We ran PBEsol on the (010) GaAl₃P₂Sb₂ surface [Cm] (10.3 Å thin film) and found that its surface ionization energy is 5.17 eV.
We ran vdW-DF2 on the (100) Ba₂Si₃O₈ surface [P2₁/c] (12.4 Å thin film) and found that its surface ionization energy is 5.78 eV.
When the (0001) face of hexacelsian (BaAl₂Si₂O₈) [P3̄] (half a plane of Ba termination above 3 O, from the bulk band edges) is calculated with HSE06, the surface ionization energy is 6.29 eV.
When the (101̄4) dolomite-type BaTi(BO₃)₂ surface is calculated with r²SCAN, the surface ionization energy is 6.17 eV.
When the (001) Nd₄Ni₃O₈ surface [I4/mmm] (half a plane of NiO₂ termination above Nd, from the bulk band edges) is calculated with r2SCAN+U (remark: 4f levels left out), the surface ionization energy is 5.14 eV.
We ran HSE06 on the (102) β-Ag₂HgI₄ surface (I termination above Ag₂HgI₂, from the bulk band edges) and found that its surface ionization energy is 6.58 eV.
When the (110) Sr₃Sn₂O₇ surface [I4/mmm] (half a plane of O termination above Sr₃Sn₂O₃, from the bulk band edges) is calculated with r²SCAN, the surface ionization energy is 6.40 eV.
We ran r²SCAN on the (101̄) monoclinic SrC₂ surface (C termination above Sr, from the bulk band edges) and found that its surface ionization energy is 5.22 eV.
When the (110) Ca₂PdO₄ surface [Pbam] is calculated with r²SCAN, the surface ionization energy is 2.42 eV.
We ran HSE06 on the (010) Zn₃BeO₄ surface [Pmn2₁] (Zn₂O₂ termination above BeO, from the bulk band edges) and found that its surface ionization energy is 7.05 eV.
We ran HSE06 on the (110) Y₃ScO₆ surface [Ia3̄] (YO₂ termination above Sc₂O₂, from the bulk band edges) and found that its surface ionization energy is 6.40 eV.
We ran r²SCAN on the (010) MgNb₂O₄ surface [Pbcm] (half a plane of Mg termination above 2 O, 2 Nb, 2 O, Mg and 2 O, from the bulk band edges) and found that its surface ionization energy is 2.10 eV.
When the (100) inverse spinel Zn₂SnO₄ surface [P4₁22] (half a plane of Zn₂O₄ termination above ZnSn, from the bulk band edges) is calculated with HSE06, the surface ionization energy is 7.14 eV. Experiment gives Zn2SnO4 (Fd-3m) a surface ionisation energy of 7.94 eV.
When the (201̄) Cu₂Al₂SeS₃ surface [C2] (S termination above Al, from the bulk band edges) is calculated with HSE06, the surface ionization energy is 6.34 eV.
When the (010) surface of AgInTeSe [Cc] is calculated with r2SCAN+rVV10, the surface ionization energy is 5.58 eV.
We ran r2SCAN+D3(BJ) on a 2D sheet of SrCdAsI [R3̄m] (1-layer) and found that its surface ionization energy is 5.75 eV.
When the (112̄0) Sr₂AsI surface [R3̄m] (18.2 Å thin film) is calculated with HSE06, the surface ionization energy is 3.85 eV.
We ran r2SCAN+rVV10 on the (001) ReOF₄ surface [C2/c] (F (out of ReF₂) termination above O, F, Re, 2 F, F, F, ReF (out of ReF₂), F, O, O, F, ReF₂, O, F, F, Re, F, 2 F, 2 F, F, Re, F, F, O, ReF₂ and F, from the bulk band edges) and found that its surface ionization energy is 6.94 eV.
When the (100) CsP₇ surface [Pbcm] (P termination above 2 P, from the bulk band edges) is calculated with r2SCAN+rVV10, the surface ionization energy is 4.75 eV.
We ran HSE06 on the (0001) NiRhF₆ surface [R3̄] (Ni termination above 3 F, from the bulk band edges) and found that its surface ionization energy is 11.31 eV.
We ran r2SCAN+rVV10 on the (011) Ba₃GaS₄Br surface [Pnma] (Br termination above Ba, from the bulk band edges) and found that its surface ionization energy is 4.61 eV.
We ran r²SCAN on the (0001) surface of HgGa4P4Se [R3m] (ending in half a plane of Hg over P, from the bulk band edges) and found that its surface ionization energy is 4.46 eV.
When the (110) Ag₂CdSiTeS₃ surface [Cm] (half a plane of Cd termination above Te, from the bulk band edges) is calculated with HSE06, the surface ionization energy is 5.27 eV.
When the (0001) hexagonal GaTe surface is calculated with r2SCAN+rVV10, the surface ionization energy is 5.15 eV. In experiments on GaTe (C2/m), the surface ionisation energy is 4.95 eV.
When the (01-11) surface of CaCu2F9 [P321] (ending in half a plane of F over F and 3 F, from the bulk band edges) is calculated with r²SCAN (remark: The work function lies outside the usual range, so it may be wrong; The electron affinity lies outside the usual range, so it may be wrong), the surface ionization energy is 9.33 eV.
We ran PBEsol on the (010) CaNb₂O₆ surface [Pbcn] and found that its surface ionization energy is 7.33 eV.
We ran r²SCAN on the (111) cubic Y₂O₃ surface [Ia3̄] (3 O termination above 3 O and 3 O, from the bulk band edges) and found that its surface ionization energy is 6.18 eV.
When the (010) AlSiP₃ surface [Pnma] (half a plane of P termination above SiP, from the bulk band edges) is calculated with r²SCAN, the surface ionization energy is 5.19 eV.
When the (101̄0) BiScWO₆ surface [P3̄1c] (Sc (out of ScW) termination above 2 O, 2 O, W (out of ScW) and 2 O, from the bulk band edges) is calculated with r²SCAN, the surface ionization energy is 4.63 eV.
When the (10-10) surface of RbFeMo2O8 [P-3] (14.8 Å film) is calculated with PBEsol (remark: not the ground state), the surface ionization energy is 5.41 eV.
We ran r2SCAN+U on the (100) Sc₂V₂O₇ surface [P1̄] (O termination above O and Sc, from the bulk band edges) and found that its surface ionization energy is 4.37 eV.
When the (001) α-HIO₃ surface (O termination above I, from the bulk band edges) is calculated with r2SCAN+rVV10, the surface ionization energy is 7.97 eV.